A nearest-neighbor B_{Si}–Ge_{Si} pair in beta-Si3N4 was studied in r2SCAN, where its lowest total energy found for defects 3.89 Å apart minus that of the nearest pair in the -1 charge state equals 0.11 eV.
Ba on Hf's site next to Lu on Hf's site in monoclinic HfO2 (P21/c) was studied in r2SCAN, where its lowest total energy found for defects 4.54 Å apart minus that of the nearest pair in the -3 charge state equals -0.10 eV.
Within r2SCAN, a nearest-neighbor S_{C}–Ti_{Si} pair in 4H-SiC is found to have a lowest total energy found for defects 3.15 Å apart minus that of the nearest pair in the +2 charge state of 0.66 eV, a lowest total energy found for defects 3.61 Å apart minus that of the nearest pair in the +2 charge state of 0.79 eV and a lowest total energy found for defects 4.4 Å apart minus that of the nearest pair in the +2 charge state of 0.83 eV.
Within r2SCAN, a nearest-neighbor Al_{Zn}–F_{O} pair in InGaZnO4 (P2/m, monoclinic) (ordered mixed crystal) is found to have a lowest total energy found for defects 3.85 Å apart minus that of the nearest pair in the +2 charge state of -0.21 eV, a lowest total energy found for defects 4.44 Å apart minus that of the nearest pair in the +2 charge state of -0.14 eV and a lowest total energy found for defects 4.95 Å apart minus that of the nearest pair in the +2 charge state of -0.09 eV.
Within r2SCAN, a nearest-neighbor C_{As}–Cu_{Ga} pair in cubic GaAs is found to have a lowest total energy found for defects 4.7 Å apart minus that of the nearest pair in the -3 charge state of -0.33 eV.
A nearest-neighbor Mo_{In}–Si_{In} pair in bixbyite In2O3 was studied in r2SCAN, where its lowest total energy found for defects 5.08 Å apart minus that of the nearest pair in the +4 charge state equals 0.59 eV and its lowest total energy found for defects 5.13 Å apart minus that of the nearest pair in the +4 charge state equals 0.52 eV.